{"formula": "RbCuZrS3", "sg": "Cmcm", "xc": "PBE+D3", "energy of formation [eV per atom]": -1.3}
{"formula": "NbMo intermetallic", "sg": "C2/m", "xc": "r2SCAN+SOC", "density of states within about 0.2 eV of the Fermi level [states/eV per atom]": 0.633}
{"formula": "Ti₄Mn₃Ir intermetallic", "sg": "Pmmm", "xc": "DFT-r2SCAN", "mean Bader basin volume (Ti) [Å³]": 9.8, "mean Bader basin volume (Mn) [Å³]": 16.2, "mean Bader basin volume (Ir) [Å³]": 22.3}
{"formula": "YSc2Zn9", "sg": "R-3m", "xc": "DFT-r2SCAN", "field gradient Vzz (Y) [×10²¹ V/m²]": 0.65, "field gradient's asymmetry (Y)": 0.00, "field gradient Vzz (Sc) [×10²¹ V/m²]": 0.18, "field gradient's asymmetry (Sc)": 0.00, "quadrupole coupling size (Sc) [MHz]": 0.931, "highest NQR line (Sc) [MHz]": 0.199}
{"formula": "KRhF₆ (potassium rhodium fluoride)", "sg": "R3̄", "case": "pressure: 15 GPa", "xc": "DFT-HSE06", "lowest optical phonon at the zone centre (negative if imaginary) [cm⁻¹]": -497.0}
{"formula": "V₂MoMn intermetallic", "sg": "F4̄3m", "case": "(110) slab, 8.3 Å slab", "xc": "DFT-HSE06", "density of states within about 0.2 eV of the Fermi level [states/eV per atom]": 0.692}
{"formula": "Y₈As₄PS₃", "sg": "R3̄m", "xc": "DFT-r2SCAN", "interband ε2 (0.5 eV)": 2.5, "interband ε2 (0.75 eV)": 0.99, "interband ε2 (1 eV)": 0.54, "interband ε2 (1.25 eV)": 0.37, "interband ε2 (1.5 eV)": 0.33, "interband ε2 (2 eV)": 2.9}
{"formula": "BaSr₂Te₃ (barium strontium telluride)", "sg": "P3̄m1", "xc": "DFT-PBEsol", "energy of formation [eV per atom]": -1.8}
{"formula": "Ti₂Fe₂Ir₄CoNi₃Ga₄", "sg": "Fmm2", "xc": "DFT-r2SCAN", "remark": "doubtful: it includes the strain energy of another functional's geometry", "energy of formation [eV per atom]": -0.5}
{"formula": "NiNb₂O₆ (nickel niobium oxide)", "sg": "C2/m", "xc": "r2SCAN+U", "distance to the next valence band of its spin [eV]": 0.25}
{"formula": "Fm-3m PbF2(111) on P4/nmm ThOTe(001)", "xc": "r2SCAN+rVV10 with HSE06 band edges", "valence offset (film less substrate) [eV]": -3.11, "conduction offset (film less substrate) [eV]": 1.78}
{"formula": "Pmc21 InGaN2(100) [wurtzite (11-20)] on R-3m LiRhO2(0001)", "xc": "r2SCAN+rVV10", "work of separation [J/m²]": 1.49, "shortest distance across [Å]": 1.92, "interface dipole [eV]": 2.18}